ScFeO3 (R32, rhombohedral) by MACE-MPA-0 (machine-learned potential) (remark: not the ground state) → Voigt–Reuss–Hill shear modulus 68.27 GPa, Young's modulus (Voigt–Reuss–Hill average) 180.9 GPa, single-crystal elastic constant C11 285.1 GPa, single-crystal elastic constant C12 145.2 GPa, single-crystal elastic constant C13 116.6 GPa, single-crystal elastic constant C33 238.8 GPa
cubic BaCl2 (Fm-3m) by PET-OMAD-S (machine-learned potential) → Voigt–Reuss–Hill shear modulus 8.75 GPa, Young's modulus (Voigt–Reuss–Hill average) 24.04 GPa, single-crystal elastic constant C11 48.67 GPa, single-crystal elastic constant C12 23.30 GPa, single-crystal elastic constant C44 6.80 GPa, ν_VRH 0.374